Calculated properties

MgPtSi(1 0 1) surface [#62], outermost layer Mg$_{2}$Si, subsurface Pt | r²SCAN | outward shift δz of outer Si atoms with respect to mid-slab -0.12 angstrom
C$_{8}$H$_{40}$N$_{4}$O$_{16}$P$_{4}$(0 1 1) surface [#14], outermost layer H (out of 4 H), subsurface CH$_{2}$ (out of CH$_{3}$O$_{2}$), H (out of HN), half a layer of H, H, C, N (out of HN), HO$_{2}$ (out of CH$_{3}$O$_{2}$), 2 H, H, 3 H (out of 4 H) and CO | r2SCAN+rVV10 | outward shift δz of outer H atoms with respect to mid-slab 0.04 angstrom